Simulation summary

Calculations on interfacial Sn occupying the Ga site at the Pt(110)/β-Ga2O3(100) contact (1.89 x 10^14 cm^-2) with r2SCAN (remark: the reference site may not be converged; a lone dopant may differ; an idealized interface; this method failed its lab check on Si and Ge) yield a segregation energy from bulk β-Ga2O3 of -1.65 eV.

With r2SCAN, we obtain for NiSi0.5Ge0.5(10-1)/Si0.5Ge0.5(111) interface with In substituted for Ge or Si (0.94 x 10^14 cm^-2) (remark: an idealized interface; this method failed its lab check) an E(solute at interface) − E(solute in bulk Si0.5Ge0.5) of -1.25 eV, an E(solute at interface) − E(solute in bulk NiSi0.5Ge0.5) of -0.64 eV and a Schottky barrier height change for electrons relative to the clean interface of 0.05 eV.